Computed values

Calculations on antifluorite Be2C with r2SCAN+rVV10 yield an E_f of -0.30 eV/atom. In the lab, it shows a formation enthalpy of -28 kcal/mol, or -0.405 eV/atom (298 K).